Simulation summary

According to DFT-r2SCAN, PtNiSc4 (I422, tetragonal) has a mass density of 6.05 g/cm^3, an energy relative to competing phases of 78 meV/atom, a crystal binding energy relative to isolated atoms of 5.02 eV/atom and a density of states at the Fermi level of 0.97 per eV per atom.
At the DFT-PBEsol level, SrGa3Ge (I4mm) shows an E_form of -0.40 eV/atom.
At the r2SCAN+rVV10 level, CrCs4P2Cl2 (C2/m, monoclinic) shows an E_form of -1.27 eV/atom.
According to DFT-r2SCAN, fluorite-type PtAl2 (Fm-3m) (+4.5% biaxial strain in the (110) plane, other dimensions held) has an electron-phonon coupling constant λ of 0.489 and an electronic MFP λ_e (T = 300 K) of 11.17 nm.